Ba3Bi2S8 in P-3m1 | MS1 | cell volume (13 atoms): 400.9 Å³